Simulation summary

r2SCAN+rVV10 with HSE06 band edges run on P-3m1 BaMg2As2(0001) on I4/mmm Sr2ZnN2(001) finished: valence-band offset (film minus the substrate) = 0.35 eV, conduction-band offset (film minus the substrate) = 0.30 eV
GGA-PBEsol run on Sr3CaTi4O12 (space group Pm, No. 6) finished: magnetic moment = 0.0 μB per atom